Within AM05, tetragonal Ti5Ru intermetallic (P4/mmm, tetragonal) is found to have a unit cell volume of 94.75 Å³ and a number of formula units Z of 1.
hexagonal BaMo2N4 (barium molybdenum nitride) (P6_322, hexagonal) was studied in DFT-PBEsol, where its unit cell volume equals 244.0 Å³, its number of atoms in the cell equals 14 and its volume per atom equals 17.43 Å³.
Within DFT-r2SCAN, tetragonal Rb2KTaO8 (rubidium potassium tantalum oxide) (I-42m, tetragonal) is found to have a unit cell volume (Z = 2) of 386.1 Å³ and a volume per atom of 16.09 Å³.
orthorhombic CsRbLi2Br4 (cesium rubidium lithium bromide) (Imm2, orthorhombic) was studied in DFT-r2SCAN, where its unit cell volume (16 atoms) equals 527.0 Å³ and its volume per atom equals 32.94 Å³.
Within DFT-PBEsol, monoclinic Hf3Zr2Ti2N7 (hafnium zirconium titanium nitride) (C2/m, monoclinic) is found to have a unit cell volume of 307.9 Å³ and a number of formula units Z of 2.
Within SevenNet-0 (machine-learned potential), NiFe (R-3m) is found to have a unit cell volume (hexagonal axes) of 67.63 Å³ and a number of atoms in the cell of 6.
galena (lead sulphide) was studied in DFT-PBE, where its unit cell volume (8 atoms) equals 216.8 Å³.
Within PET-OMAD-S (machine-learned potential), cubic Sc3TiN4 (scandium titanium nitride) (Pm-3m, cubic) is found to have a unit cell volume (Z = 1) of 84.57 Å³.
CaMgO2 (P4/nmm) was studied in DFT-HSE06, where its unit cell volume (8 atoms) equals 101.5 Å³.
Within r2SCAN+D3(BJ), 16H polytype of CdI2 (P63mc) is found to have a unit cell volume (Z = 8) of 869.0 Å³.
Within PET-MAD-S 1.6 (machine-learned potential), monoclinic Pb2HgSn3S6 (lead mercury tin sulfide) (C2/m, monoclinic) is found to have a unit cell volume (24 atoms) of 623.3 Å³.
TaSi5CGe5 (P3m1) was studied in PET-OMat-S (machine-learned potential), where its unit cell volume (12 atoms) equals 240.9 Å³.
Within DFT-r2SCAN, Ba3Ca3Se5S (Cm) is found to have a unit cell volume (24 atoms) of 734.5 Å³.
Within MACE-MPA-0 (machine-learned potential), LaScTa2O8 (C2) is found to have a unit cell volume of 307.9 Å³ and a number of formula units Z of 2.
Within PET-MAD-S 1.6 (machine-learned potential), AlIn2GaO6 (R3) is found to have a unit cell volume (hexagonal axes) of 324.8 Å³, a number of formula units Z of 3 and a volume per atom of 10.83 Å³.
Within DFT-r2SCAN, HfTaNbMo3 (Cmm2) is found to have a unit cell volume of 205.8 Å³ and a number of atoms in the cell of 12.
hexagonal AlB5P6 (P-62m, hexagonal) was studied in PBE+D3(BJ), where its unit cell volume equals 195.4 Å³ and its number of atoms in the cell equals 12.
Ag2NiGeS4 (I-4) was studied in DFT-r2SCAN, where its unit cell volume (Z = 2) equals 330.6 Å³.
Within MS2, orthorhombic indium monobromide (Cmcm, orthorhombic) is found to have a unit cell volume of 251.7 Å³ and a number of formula units Z of 4.
hexagonal Sr2Zn2HgAl intermetallic (P-6m2, hexagonal) was studied in DFT-r2SCAN, where its unit cell volume equals 159.1 Å³, its number of atoms in the cell equals 6 and its volume per atom equals 26.52 Å³.
monoclinic Ga7BP8 (Pm, monoclinic) was studied in GFN1-xTB (tight binding), where its unit cell volume (Z = 1) equals 336.8 Å³.
Within HSEsol, tetragonal PbCu7In8Te16 (lead copper indium telluride) (I-4, tetragonal) is found to have a unit cell volume of 1976 Å³ and a number of atoms in the cell of 64.
c-boron nitride was studied in DFT-PBEsol, where its unit cell volume equals 46.83 Å³ and its number of formula units Z equals 4.
Sc4Rh2Au (R-3m) was studied in DFT-r2SCAN, where its unit cell volume (hexagonal axes) equals 404.2 Å³ and its number of atoms in the cell equals 21.